Simulation summary

formula; symmetry; functional; result
monoclinic NaTlNpCl₅; C2/c; r2SCAN+U; "absolute value of the spin moment μS at the Np site (SOC included) 3.57 μB; total spin moment M_spin with spin–orbit coupling (SOC) 3.88 μB per formula unit"
monoclinic Na₃Mg₂UTe₆; C2/m; r2SCAN+rVV10; absolute value of the spin moment μS at the U site (SOC included) 1.53 μB
tetragonal Co₈Pt; I4/mmm; DFT (r2SCAN); "absolute value of the spin moment μS at the Co site (SOC included) 1.97 μB; absolute value of the spin moment μS at the Pt site (SOC included) 0.36 μB; total spin moment M_spin with spin–orbit coupling (SOC) 15.21 μB per formula unit"
EuHg2In; Fm-3m; DFT (r2SCAN); absolute value of the spin moment μS at the Eu site (SOC included) 6.80 μB